Within r2SCAN+rVV10, a sheet of Mn3PtS8 in R-3m (2 layers) is found to have a cleavage energy of 0.33 J/m2.

Ti3Ni3GeSi2 in Imm2 was studied in SevenNet-0 (machine-learned potential), where its bulk modulus equals 149 GPa.